First-principles data

Within r2SCAN+rVV10 with HSE06 band edges, the point defect As_Se in monoclinic In₂Se₃ in #9 (4a (0.18, 0.08, 0.39)) is found to have a number of unpaired electrons (q = 0) of 1 and a number of unpaired electrons (q = -1) of 0.00.

Within r2SCAN+rVV10 with HSE06 band edges, La vacancy in La2CuGaSe5 in Cmc21 (site 4a at 0 0.13 0.38) is found to have a number of unpaired electrons (q = -2) of 1 and a number of unpaired electrons (q = -3) of 0.00.

Within r2SCAN with HSE06 band edges, the point defect S_Ga in orthorhombic GaAgS₂ is found to have a number of unpaired electrons (q = +1) of 0.00, a number of unpaired electrons (q = 0) of 1, a number of unpaired electrons (q = -1) of 0.00, a number of unpaired electrons (q = -2) of 1 and a number of unpaired electrons (q = -3) of 0.00.

Within r2SCAN with HSE06 band edges, the point defect Va_Sc in monoclinic ordered Sc₀.₂₅Al₀.₇₅N in #8 (remark: further charges may be stable) is found to have a number of unpaired electrons (q = +3) of 0.00, a number of unpaired electrons (q = +2) of 1, a number of unpaired electrons (q = 0) of 3, a number of unpaired electrons (q = -1) of 2, a number of unpaired electrons (q = -2) of 1 and a number of unpaired electrons (q = -3) of 0.00.

Within r2SCAN+rVV10 with HSE06 band edges, the point defect Cuᵢ in O1-NiO₂ in #164 (remark: further charges may be stable) is found to have a number of unpaired electrons (q = +2) of 1, a number of unpaired electrons (q = +1) of 0.00 and a number of unpaired electrons (q = 0) of 1.

The point defect Beᵢ in monoclinic Be₂MgS₃ in #9 was studied in r2SCAN with HSE06 band edges, where its number of unpaired electrons (q = +2) equals 0.00, its number of unpaired electrons (q = +1) equals 1, its number of unpaired electrons (q = 0) equals 0.00, its number of unpaired electrons (q = -1) equals 1 and its number of unpaired electrons (q = -2) equals 0.00.

Within r2SCAN with HSE06 band edges, the point defect Cl_O in cubic Al₅Bi₃O₁₂ in #230 is found to have a number of unpaired electrons (q = +1) of 0.00, a number of unpaired electrons (q = 0) of 1 and a number of unpaired electrons (q = -1) of 0.00.

Within r2SCAN+rVV10 with HSE06 band edges, the point defect Sb_Sn in tetragonal Sn₂BeMgAs₄ in #82 (site 2b, x/a = 0, y/b = 0, z/c = 0.5) is found to have a number of unpaired electrons (q = +1) of 0.00 and a number of unpaired electrons (q = 0) of 1.